DFT results

r²SCAN+rVV10 predicts that Sn2GeSi (P-4m2, tetragonal) has a cell volume V of 111.2 Å³, a number of formula units Z of 1 and a volume per atom of 27.79 Å³.
optB86b-vdW gives CuTiSe2 (R3m) a cell volume V (hexagonal axes) of 227.8 Å³, a number of atoms in the cell of 12 and a volume per atom of 18.98 Å³.
r²SCAN gives LuMoGe (Cmcm, orthorhombic) a unit cell volume of 226.8 Å³ and a number of formula units Z of 4.
r²SCAN predicts that Ag2HfTiO5 (P-1, triclinic) has a unit-cell volume of 251.5 Å³ and a number of atoms in the cell of 18.
r²SCAN predicts that K3TeF (Pm-3m, cubic) has a unit cell volume of 145.2 Å³, a number of formula units Z of 1 and a volume per atom of 29.04 Å³.
HSE06+D3 predicts that C6HBr2N3O6 (C2, monoclinic) has a cell volume V of 520.9 Å³, a number of formula units Z of 2 and a volume per atom of 14.47 Å³.
r²SCAN+U gives LaBi4Fe5O15 (P1) a cell volume (50 atoms) of 621.5 Å³.
HSE predicts that LiBaSF (P4/nmm) has a volume of the conventional unit cell of 159.0 Å³ and a number of atoms in the cell of 8.
r²SCAN+U gives pyrophanite (manganese metatitanate) (R-3, rhombohedral) a cell volume (hexagonal axes, 30 atoms) of 327.3 Å³.
GGA-PBE predicts that GeSiO4 (P-421m) has a cell volume V of 106.4 Å³ and a number of atoms in the cell of 12.
MACE-MPA-0 (machine-learned potential) predicts that rock-salt barium monosulfide (Fm-3m, cubic) has a conventional cell volume (8 atoms) of 270.0 Å³.
BEEF-vdW gives NbCdI4 (C2/m) a unit cell volume of 456.1 Å³ and a number of atoms in the cell of 12.
r²SCAN+rVV10 gives Ba3SbBr3 (Pm-3m, cubic) a conventional cell volume (Z = 1) of 306.4 Å³ and a volume per atom of 43.77 Å³.
r²SCAN+rVV10 gives SrSb4 (Im-3m) a volume of the unit cell of 350.9 Å³ and a number of atoms in the cell of 10.
HSE predicts that Nb3Ag2 (P63/mmc, hexagonal) has a unit cell volume (10 atoms) of 204.0 Å³.
r²SCAN+D3(BJ) gives 4H(a)-tantalum(IV) selenide a unit cell volume (Z = 4) of 264.2 Å³.
HSE gives Mg3Ga3N5 (P2/m, monoclinic) a unit cell volume (Z = 2) of 259.6 Å³ and a volume per atom of 11.80 Å³.
PET-MAD-S 1.6 (machine-learned potential) gives InSc3N4 (Pmm2, orthorhombic) a cell volume V of 109.4 Å³ and a number of formula units Z of 1.
MACE-MPA-0 (machine-learned potential) predicts that Rb2MnS2 (Ibam) (remark: not the ground state) has a volume of the conventional unit cell (Z = 4) of 608.0 Å³.
GGA-PBEsol predicts that CoPt2Si6 (I4/mmm, tetragonal) has a unit-cell volume (18 atoms) of 264.0 Å³.
r²SCANh gives perovskite YTiO3 (Pnma, orthorhombic) a volume of the unit cell (Z = 4) of 229.6 Å³.
vdW-DF-cx predicts that titanium monochloride (P-3m1, trigonal) has a volume of the conventional unit cell of 73.56 Å³ and a number of atoms in the cell of 4.
r²SCAN gives Ta3W2 (I4/mmm, tetragonal) a unit cell volume of 170.3 Å³ and a number of formula units Z of 2.
r²SCAN+U predicts that TlAg2NiF8 (P2/m, monoclinic) has a volume of the conventional unit cell of 177.2 Å³ and a number of atoms in the cell of 12.